DFT results

1. hexagonal ScNbZr6 (space group P-6m2, no. 187): BEEF-vdW D(E) averaged from about 0.2 eV below to about 0.2 eV above EF 1.088 states/eV per atom
2. tetragonal CuPb5 (space group P4/mmm, no. 123): BEEF-vdW D(E) averaged from about 0.2 eV below to about 0.2 eV above EF 0.460 states/eV per atom
3. trigonal Mo3Cu2Al3 (space group P3m1, no. 156), keeping the Ta3Cu2Al3 lattice: DFT (LDA) D(E) averaged from about 0.2 eV below to about 0.2 eV above EF 0.713 states/eV per atom
4. rhombohedral CoPt2Cu (space group R3m, no. 160), (11-20) face, d_slab = 5.3 Å: DFT-r2SCAN D(E) averaged from about 0.2 eV below to about 0.2 eV above EF 0.722 states/eV per atom, spin polarization around the Fermi energy -42.06 %, maximum site-projected spin moment 2.213 Bohr magnetons